Simulation summary

1. Cd2MgPAs (space group P3m1): PET-MAD-S 1.6 (machine-learned potential) cell volume V 107.6 Å³, number of formula units Z 1, volume per atom 21.53 Å³
2. Np3Rb4S10 (space group I4/mmm): r2SCAN+rVV10 cell volume V (34 atoms) 983.3 Å³
3. Bi3SnSb6 (space group R3m): r2SCAN+rVV10 unit cell volume (hexagonal axes, 30 atoms) 960.3 Å³, volume per atom 32.01 Å³
4. Re5In3Rb2O20 (space group C2/c): r²SCAN unit cell volume 2179 Å³, number of atoms in the cell 120
5. BaSn2S5 (space group Pccn): PBE cell volume 854.1 Å³, number of atoms in the cell 32, volume per atom 26.69 Å³
6. TiSiO4 (space group I41/a): r2SCAN+U unit cell volume (Z = 4) 213.1 Å³, volume per atom 8.880 Å³
7. AlNb (space group Cmmm): LDA cell volume V 64.10 Å³, number of atoms in the cell 4
8. TlAuN2O4 (space group P-1): r²SCAN unit-cell volume (Z = 1) 129.0 Å³
9. VTi3O8 (space group P-4m2): PET-OMat-S (machine-learned potential) unit cell volume 140.1 Å³, number of formula units Z 1
10. CoNi3Al8 (space group C2/m): LDA unit cell volume (24 atoms) 347.5 Å³
11. Y2Co15Ni2 (space group R-3m): r²SCAN unit-cell volume (hexagonal axes) 717.1 Å³, number of formula units Z 3
12. PtTa5 (space group Cmmm): PBEsol unit cell volume 205.2 Å³, number of formula units Z 2